DFT results

Within DFT-HSE06, SbNOF6 in P-1 is found to have a theoretical E_gap of 5.27 eV.
carbon disulfide in P4_2/mnm (at 1.5 GPa) was studied in rev-vdW-DF2, where its theoretical E_gap equals 2.22 eV.
the Zn2ZrF8(001) surface in C2/m (t_film = 8.5 Å) was studied in DFT-PBEsol, where its theoretical E_gap equals 4.80 eV.
Within DFT-HSE06, Li3Ce3MnSe8 in R-3m is found to have a theoretical E_gap of 0.00 eV.
Within SG4, Pd5AuSn3 in P6_3/mcm (at 2.5 GPa) is found to have a theoretical E_gap of 0.00 eV.
Within DFT-HSE06, Li2ZrGeTe4 in P2/m is found to have a theoretical E_gap of 0.14 eV.
NbSiSe in P4/nmm was studied in HSE06+D3(BJ), where its theoretical E_gap equals 0.00 eV.
Cs2Ce2US6 in C2/m was studied in DFT-HSE06, where its theoretical E_gap equals 2.67 eV.
ZrWFe2 in P4/mmm was studied in DFT-HSE06, where its theoretical E_gap equals 0.00 eV.
AgIn3Sb2Te2 in P-4m2 was studied in GW (G0W0@HSE06), where its theoretical E_gap equals 0.53 eV.
ordered InP0.875Sb0.125 in P-4m2 (keeping the In8As7Sb lattice) was studied in TASK, where its theoretical E_gap equals 0.79 eV.
TlHgRhF6 in P312 was studied in DFT-HSE06, where its theoretical E_gap equals 3.40 eV.
PbSn2S3 in P-3m1 (keeping the PbSn2Se3 lattice) was studied in WC (remark: doubtful: the gap is so narrow that the bands may be crossed or inverted), where its theoretical E_gap equals 0.04 eV.
Within r2SCAN+rVV10, Mo2CrRuN4 in P-3m1 (P-3m1 order with 9% unlike pairs) is found to have a theoretical E_gap of 0.00 eV.
Within DFT-r2SCAN, SrRhCu2 in R3m is found to have a theoretical E_gap of 0.00 eV.
Within DFT-HSE06, K3Sc2UTe6 in C2/m is found to have a theoretical E_gap of 1.28 eV.
Within DFT-HSE06, BeHg3Se2Te2 in Cmm2 is found to have a theoretical E_gap of 0.78 eV.
Within DFT-HSE06, Rb2CmO3 in C2/m is found to have a theoretical E_gap of 0.52 eV.
Within r2SCAN+rVV10, La2Rh3Sn5 in Ibam is found to have a theoretical E_gap of 0.00 eV.
Within DFT-r2SCAN, NiAsS in Pca21 is found to have a theoretical E_gap of 0.00 eV.
Measurements on unstrained RuO2 (rutile, P42/mnm) find a band gap of 0 eV (metallic, no gap). Within DFT-HSE06, rutile ruthenium dioxide (-1.5% biaxial strain parallel to (001)) is found to have a theoretical E_gap of 0.00 eV.
Within DFT-HSE06, C6H12CaO14P2 in P-1 is found to have a theoretical E_gap of 4.73 eV.
Within DFT-r2SCAN, Rh2GeAs in Pmc2_1 is found to have a theoretical E_gap of 0.00 eV.
C14H12ClCoN11 in P21 was studied in DFT-HSE06, where its theoretical E_gap equals 4.08 eV.
Within HSE12s, Pd2AuCu3 in P4/mmm is found to have a theoretical E_gap of 0.00 eV.
Within DFT-HSE06, PmSmTb2N4 in P2/m (remark: 4f levels left out) is found to have a theoretical E_gap of 0.69 eV.
MgMn2F6 in R-3 was studied in r2SCAN+rVV10, where its theoretical E_gap equals 3.05 eV.
BaTh2NpN5 in Immm was studied in DFT-HSE06, where its theoretical E_gap equals 1.53 eV.
Within DFT-HSE06, CsKPdH4 in I-4m2 is found to have a theoretical E_gap of 3.68 eV.
K3Ce2NpN6 in C2/m was studied in DFT-HSE06, where its theoretical E_gap equals 2.41 eV.
In the lab, unstrained SiO2 (amorphous, fused silica) shows a band gap of 9.0 eV (298 K). Within TM, orthorhombic tridymite (silica) in C222_1 (+1.6% biaxial strain parallel to (010)) is found to have a theoretical E_gap of 5.55 eV.
ordered Ga0.5Al0.5Se in P-6m2 was studied in G0W0 with spin-orbit coupling, where its theoretical E_gap equals 2.27 eV.